Calculated properties

According to r²SCAN, Ta5NbC4 (C2/m) has a spectral reflectance R(λ) at 450 nm of 47 %, a spectral reflectance R(λ) at 550 nm of 51 %, a spectral reflectance R(λ) at 633 nm of 53 % and a spectral reflectance R(λ) at 650 nm of 54 %.
At the r²SCAN level, AlRuNiFe (F-43m, no. 216) shows a spectral reflectance R(λ) at 450 nm of 56 %, a spectral reflectance R(λ) at 550 nm of 55 %, a spectral reflectance R(λ) at 633 nm of 55 % and a spectral reflectance R(λ) at 650 nm of 55 %.
At the r²SCAN level, Ni4La2As3P (P-4m2, no. 115) shows a spectral reflectance R(λ) at 450 nm of 44 %, a spectral reflectance R(λ) at 550 nm of 45 %, a spectral reflectance R(λ) at 633 nm of 47 % and a spectral reflectance R(λ) at 650 nm of 48 %.
At the r²SCAN level, Al2Ag (P4/nmm, no. 129) shows a spectral reflectance R(λ) at 450 nm of 88 %, a spectral reflectance R(λ) at 550 nm of 86 %, a spectral reflectance R(λ) at 633 nm of 81 % and a spectral reflectance R(λ) at 650 nm of 80 %.